compound; space group; method; density of states at the Fermi level [per eV per atom]
La4MgMn3O12; P-1; r2SCAN+U; 0.068
Ba2Zn4InGe3; P-4m2; r²SCAN; 0.24
PtPdLaCa; Amm2, no. 38; r²SCAN; 0.54
Y2Pd9In; P4/mmm; r²SCAN; 0.43
Ga4Mg7; P-6m2, no. 187; r²SCAN; 0.28
Tc2O3Br4; C2/m, no. 12; r2SCAN+rVV10; 0.11
MnLa3Si2; Pnma, no. 62; r²SCAN; 0.49
Ta3Ti3Ge4; Amm2, no. 38; r²SCAN; 0.33
Ga2AuMgSr; Imm2, no. 44; r²SCAN; 0.40
SrGeP; P4/nmm; r2SCAN+rVV10; 0.30
BaPtGe; P213; r²SCAN; 0.21
GaZn2Ir4Zr; P4/mmm, no. 123; r²SCAN; 0.18
Zn4Ni2Ti5; Pbam, no. 55; r²SCAN; 0.65
Cu2Ir7La3; R-3m, no. 166; r²SCAN; 0.60
InNi5Sr; R-3m, no. 166; r²SCAN; 0.57
Ho4Rh7Ge6; Im-3m; r²SCAN; 0.50
Chevrel phase Mo6ErS8; -; r²SCAN; 0.37
Au4CuTa; P4/mmm, no. 123; r²SCAN; 0.45
Zn2Au8Sc; C2/m, no. 12; r²SCAN; 0.23
Sn3TiLa; P6_3/mmc, no. 194; r²SCAN; 0.29
Ca2La3Pd2; C2/m; r²SCAN; 0.73
PtPd2Sr4; R-3m, no. 166; r²SCAN; 0.41
AuIr3Sr2Sb4; P-4m2, no. 115; r²SCAN; 0.45
InMgY; P6_3/mmc, no. 194; r²SCAN; 0.18
ZrMoGe; Pnma; r²SCAN; 0.40
LaAgGa3; I-4m2; r²SCAN; 0.27
Be8PtV3; P3m1, no. 156; r²SCAN; 0.34
Y3C2Bi; P6_3/mmc, no. 194; r²SCAN; 0.61
NbPd5As; P4/mmm; r²SCAN; 0.64
Y3Co3Cu; Cmcm; r²SCAN; 0.33
Bi2Ga; P6/mmm, no. 191; r2SCAN+rVV10; 0.47
AmFe2BaO5; P4/mmm, no. 123; r2SCAN+U; 0.061